First-principles data

When Ta2GeB (space group P63/mmc) is calculated with r2SCAN, the density ρ is 12.60 g/cm³, the average nearest-neighbor distance ⟨d$_{NN}$⟩ is 2.368 Å, the lattice parameter along the a axis is 3.285 Å, the c lattice constant is 12.57 Å and the ⟨d$_{NN}$⟩ (Ge site, 12-fold coordination) is 2.990 Å.

When the 121Sb Mössbauer parameters of tetragonal Pd$_{4}$TiZr$_{2}$Sb$_{4}$ (space group #121) is calculated with r2SCAN, the site-averaged isomer shift δ$_{IS}$ (rel. to InSb) is 1.65 mm/s.

We ran r2SCAN shifted to the HSE06 gap on tetragonal CuAgF$_{3}$ (space group #139) and found that its computed absorption onset relative to the band gap is 0.67 eV, its direct optical absorption onset E$_{onset}$ at 10 μm⁻¹ is 3.66 eV, its optical absorption coefficient for vertical transitions at a wavelength of 589 nm is 0.00 per μm and its ideal PCE at 0.5 μm absorber thickness (direct transitions only) is 2.6 %.

We ran r2SCAN on orthorhombic RhCa$_{2}$Si$_{3}$ (space group #69) and found that its Rh 4d orbital occupancy per atom is 8.7, its occupied Rh 4d band centre relative to E$_{F}$ is -2.30 eV, its Si 3p orbital occupancy per atom is 3.2 and its occupied Si 3p band centre relative to E$_{F}$ is -2.89 eV.

When orthorhombic AgCu$_{3}$Y$_{4}$ (space group #47) is calculated with r2SCAN, the distance between the nearest yttrium and copper atoms is 2.96 Å and the distance between the nearest yttrium and silver atoms is 3.04 Å.

When monoclinic AlPt$_{5}$Fe$_{3}$ (space group #5) is calculated with r2SCAN, the net magnetization is 1.2 Bohr magnetons per atom.

When Mo$_{W}$ in W$_{25}$O$_{75}$ glass (at.%) (site-averaged) is calculated with r2SCAN (remark: the same calculation in HSE06 failed its lab check; a learned potential made the glass), the (+/0) charge transition level above the VBM is 0.08 eV, the (0/-) charge transition level above the VBM is 2.54 eV, the (-/2-) charge transition level above the VBM is 2.76 eV and the (0/2-) charge transition level above the VBM is 2.65 eV.

We ran r2SCAN on monoclinic Hf$_{2}$ZnCaN$_{4}$ (space group #10) and found that its density ρ is 8.56 g/cm³, its decomposition energy ΔE$_{d}$ (compound minus competing phases) is 18 meV per atom and its cohesive energy E$_{c}$ is 5.91 eV per atom.

We ran r2SCAN on tetragonal thallium(I) uranate (space group #139) and found that its density ρ is 8.98 g/cm³, its decomposition energy ΔE$_{d}$ (compound minus competing phases) is 13 meV per atom and its cohesive energy E$_{c}$ is 5.26 eV per atom.

When rhombohedral V$_{3}$TaO$_{6}$ (space group #146) is calculated with r2SCAN+U, the density ρ is 6.59 g/cm³ and the decomposition energy ΔE$_{d}$ (compound minus competing phases) is -15 meV per atom.

We ran r2SCAN+rVV10 on monoclinic ordered Zr$_{0.5}$Ti$_{0.5}$Te$_{2}$ (space group #12) and found that its single-crystal elastic constant C44 is 31.3 GPa, its single-crystal elastic constant C55 is 21.0 GPa, its single-crystal elastic constant C66 is 13.8 GPa, its single-crystal elastic constant C15 is -8.2 GPa, its single-crystal elastic constant C25 is 1.4 GPa and its single-crystal elastic constant C35 is -12.1 GPa.

When tetragonal ordered GaP$_{0.5}$As$_{0.5}$ (space group #115) (lattice fixed to that of In$_{2}$PAs) is calculated with r2SCAN, the lowest optical-branch frequency at the BZ center (negative for an imaginary mode) is 99.81 1/cm.

When Hf2Ru3In (space group P4/mmm) is calculated with r2SCAN, the interband contribution to ε$_{2}$ at 0.5 eV is 20, the interband contribution to ε$_{2}$ at 0.75 eV is 7.3, the interband contribution to ε$_{2}$ at 1 eV is 6.6, the interband contribution to ε$_{2}$ at 1.25 eV is 12, the interband contribution to ε$_{2}$ at 1.5 eV is 16 and the interband contribution to ε$_{2}$ at 2 eV is 16.

We ran r2SCAN on monoclinic Ta$_{2}$Hg$_{2}$F$_{11}$ (space group #15) and found that its electron effective mass at 3° from the normal to the bc plane is 0.099 m₀.

We ran r2SCAN+rVV10 on trigonal MnMg$_{5}$Sb$_{4}$ (space group #156) and found that its net magnetization is 0.0 Bohr magnetons per atom.

We ran PBEsol on monoclinic FeIn$_{2}$Cu$_{3}$S$_{6}$ (space group #5) (remark: not the ground state; doubtful) and found that its mixing energy relative to CuInS$_{2}$ and CuFeS$_{2}$ in the P-4m2 structure is 5.516 meV per atom.